Simulation summary

ScGa(CN2)3 (space group P-6c2)
functional: DD-r²SCANH with spin-orbit coupling
excess of the smallest direct bandgap over the fundamental bandgap at the DD-r2SCANH level: 0.12 eV

VZnLiO4 (space group #148)
functional: DD-r²SCANH with spin-orbit coupling
excess of the smallest direct bandgap over the fundamental bandgap at the DD-r2SCANH level: 0.05 eV

Li3Cs4F7 (space group #5)
functional: DD-r²SCANH with spin-orbit coupling
excess of the smallest direct bandgap over the fundamental bandgap at the DD-r2SCANH level: 0.00 eV

Hg2GeSe2S2 (space group P21)
functional: DD-r²SCANH with spin-orbit coupling
excess of the smallest direct bandgap over the fundamental bandgap at the DD-r2SCANH level: 0.00 eV

MgRb2H4 (space group #62)
functional: DD-r²SCANH with spin-orbit coupling
excess of the smallest direct bandgap over the fundamental bandgap at the DD-r2SCANH level: 0.01 eV

SrCaTe2O6 (space group #14)
functional: DD-r²SCANH with spin-orbit coupling
excess of the smallest direct bandgap over the fundamental bandgap at the DD-r2SCANH level: 0.05 eV

Ag3PS4 (space group #8)
functional: DD-r²SCANH with spin-orbit coupling
excess of the smallest direct bandgap over the fundamental bandgap at the DD-r2SCANH level: 0.22 eV

Ca6WMoO12 (space group R-3)
functional: DD-r²SCANH with spin-orbit coupling
excess of the smallest direct bandgap over the fundamental bandgap at the DD-r2SCANH level: 0.00 eV